tetragonal CoIn2 (P4/mmm, No. 123) by r2SCAN meta-GGA -> magnetisation 0.025 T, spin polarisation at Fermi level -13 %
triclinic Bi2MnPd3O8 (P-1, No. 2) by r2SCAN+U -> magnetisation 0.23 T, spin polarisation at Fermi level 64 %
tetragonal Co4Zn (I4/m, No. 87) by r2SCAN meta-GGA -> magnetisation 1.44 T, spin polarisation at Fermi level -54 %
tetragonal YTa2Pd9 (P4/mmm, No. 123) by r2SCAN meta-GGA -> magnetisation 0.048 T, spin polarisation at Fermi level 43 %
VCoRuSn (F-43m) by r2SCAN meta-GGA -> magnetisation 0.41 T, spin polarisation at Fermi level 78 %
tetragonal SrLa3V4O16 (P-4m2, No. 115) by r2SCAN meta-GGA -> magnetisation 0.032 T, spin polarisation at Fermi level -94 %
post-perovskite Fe2O3 (Cmcm, No. 63) by r2SCAN+U -> magnetisation 0.00 T, lead of parallel spins over the best other order -174 meV per magnetic atom; vs experiment: Fe2O3 (maghemite): saturation magnetisation = 0.54 T
rhombohedral Rb3LiU3S8 (R-3m, No. 166) by r2SCAN+rVV10 -> magnetisation 0.16 T
Fr2TlMo3F12 (R-3m) by r2SCAN+U -> magnetisation 0.10 T
monoclinic CrV3O8 (Cm, No. 8) by r2SCAN+U -> magnetisation 0.43 T
tetragonal Fr4NpF10 (I4/m, No. 87) by r2SCAN+U -> magnetisation 0.031 T
trigonal K3FeTa2O9 (P-3m1, No. 164) by r2SCAN+U -> magnetisation 0.42 T, spin polarisation at Fermi level -96 %
Zr6CoZn (I4/mmm) by r2SCAN meta-GGA -> magnetisation 0.081 T, spin polarisation at Fermi level 7 %
CaIr2Si (I41/amd) by r2SCAN meta-GGA -> magnetisation 0.016 T, spin polarisation at Fermi level -6 %
hexagonal Ti3IrPdIn3 (P-6, No. 174) by r2SCAN meta-GGA -> magnetisation 0.007 T, spin polarisation at Fermi level -9 %
trigonal AcScZn2Al2 (P-3m1, No. 164) by r2SCAN meta-GGA -> magnetisation 0.033 T, spin polarisation at Fermi level -20 %
orthorhombic ordered Sr0.25Ca0.75 (Pmm2, No. 25) by r2SCAN meta-GGA -> magnetisation 0.005 T, spin polarisation at Fermi level -29 %
KCrP2O5S2 (C2) by r2SCAN meta-GGA -> magnetisation 0.17 T
Hf4MnRu3 (Pmmm) by r2SCAN meta-GGA -> magnetisation 0.007 T, spin polarisation at Fermi level -20 %
monoclinic Ag3PuCl8 (C2/m, No. 12) by r2SCAN+rVV10 -> magnetisation 0.12 T, spin polarisation at Fermi level 100 %
tetragonal TaNi15Cu4 (P4/mmm, No. 123) by r2SCAN meta-GGA -> magnetisation 0.34 T, spin polarisation at Fermi level -56 %
HfNi9Al2 (P4/mmm) by r2SCAN meta-GGA -> magnetisation 0.14 T, spin polarisation at Fermi level -73 %
monoclinic Li2CeBiS4 (P2/m, No. 10) by r2SCAN meta-GGA -> magnetisation 0.066 T
monoclinic Cs2RbCrO4 (C2, No. 5) by r2SCAN+U -> magnetisation 0.063 T